Simulation summary

* Zr4BiSbAs2 (P-6m2): r²SCAN energy above hull (E_hull) 0.0 meV/atom, cohesive energy 5.22 eV/atom, D(E_F) 0.28 per eV per atom, unrenormalised electronic heat capacity coefficient 5.28 mJ/(mol K²), ρ_calc 7.71 g cm⁻³, DFT+SOC formation energy -1.048 eV/atom